DFT results

Sr₅Sb₃F (I4/mcm, tetragonal) was studied in HSE06 with spin–orbit coupling, where its undoped Seebeck coefficient (a, 600 K) equals 232 μV/K, its undoped Seebeck coefficient (a, 900 K) equals 126 μV/K, its undoped Seebeck coefficient (c, 600 K) equals -595 μV/K and its undoped Seebeck coefficient (c, 900 K) equals -489 μV/K.
Within r²SCAN with spin–orbit coupling, antimony selenide (P2₁/m, monoclinic) (remark: The undoped crystal's own electrons and holes change the coefficient by 10 μV/K or more up to 10¹⁸ per cm³ at 600 K and up to 10¹⁹ at 900 K, and the second set's often at heavier doping and lower temperature too. Those values hang on the gap, and on giving electrons and holes the same relaxation time. r2SCAN usually makes a gap too narrow. HSE06 gives these bands a gap of 0.42 eV) is found to have a undoped Seebeck coefficient (best conducting, 600 K) of 44 μV/K, a undoped Seebeck coefficient (second, 300 K) of 233 μV/K and a undoped Seebeck coefficient (second, 600 K) of 165 μV/K.
Within r²SCAN with spin–orbit coupling, K₂P₂S₆ (Immm, orthorhombic) is found to have a undoped Seebeck coefficient (a, 900 K) of 191 μV/K, a undoped Seebeck coefficient (b, 900 K) of -702 μV/K and a undoped Seebeck coefficient (c, 900 K) of -363 μV/K.
Within r²SCAN with spin–orbit coupling, ZrP₂S₆ (P4₂/m, tetragonal) is found to have a undoped Seebeck coefficient (c, 900 K) of 300 μV/K.
BaMgSnSb₂ (Cmc2₁, orthorhombic) was studied in HSE06 with spin–orbit coupling, where its undoped Seebeck coefficient (300 K) equals -2 μV/K, its undoped Seebeck coefficient (600 K) equals -8 μV/K and its undoped Seebeck coefficient (900 K) equals -15 μV/K.
Within r²SCAN with spin–orbit coupling, Ba₂SnSbP (P2₁/m, monoclinic) (remark: The undoped crystal's own electrons and holes change the coefficient by 10 μV/K or more up to 10¹⁹ per cm³ at 300 K, up to 10²⁰ at 600 K and up to 10²⁰ at 900 K, and the second set's often at heavier doping and lower temperature too. Those values, of which some even have their sign reversed, hang on the gap, and on giving electrons and holes the same relaxation time. r2SCAN usually makes a gap too narrow. HSE06 gives these bands a gap of 0.23 eV) is found to have a undoped Seebeck coefficient (best conducting, 300 K) of -150 μV/K, a undoped Seebeck coefficient (best conducting, 600 K) of -126 μV/K, a undoped Seebeck coefficient (best conducting, 900 K) of -127 μV/K, a undoped Seebeck coefficient (second, 300 K) of 24 μV/K, a undoped Seebeck coefficient (second, 600 K) of 43 μV/K and a undoped Seebeck coefficient (second, 900 K) of 46 μV/K.
Pd3Ga7 (Im-3m) was studied in HSE06 with spin–orbit coupling, where its undoped Seebeck coefficient (300 K) equals 2 μV/K, its undoped Seebeck coefficient (600 K) equals 2 μV/K and its undoped Seebeck coefficient (900 K) equals 4 μV/K.
Within r²SCAN with spin–orbit coupling, Tl₂ZrS₃ (P2₁/m, monoclinic) (remark: The undoped crystal's own electrons and holes change the coefficient by 10 μV/K or more up to 10¹⁸ per cm³ at 900 K, and the second set's often at heavier doping and lower temperature too. Those values hang on the gap, and on giving electrons and holes the same relaxation time. r2SCAN usually makes a gap too narrow. HSE06 gives these bands a gap of 1.31 eV) is found to have a undoped Seebeck coefficient (600 K) of 383 μV/K and a undoped Seebeck coefficient (900 K) of 240 μV/K.